Computed values

With r²SCAN+SOC, we obtain for Al4NAs2P (R3m) a cell volume V (hexagonal axes, 24 atoms) of 454.3 Å³.
Calculations on Ag1 F6 Ni1 Rb2 (Fm-3m) with SevenNet-l3i5 (machine-learned potential) yield a cell volume V (Z = 4) of 629.9 Å³ and a volume per atom of 15.75 Å³.
With r2SCAN, we obtain for MgPd6Ag3 (P21/m) a cell volume V of 314.0 Å³, a number of formula units Z of 2 and a volume per atom of 15.70 Å³.
Calculations on ScPdCu4 (F-43m) with optPBE-vdW yield a cell volume V of 336.7 Å³, a number of formula units Z of 4 and a volume per atom of 14.03 Å³.